Simulation summary

* NpRh2Na3S6 (C2/m): r²SCAN net magnetic moment μ 0.0 μ_B/atom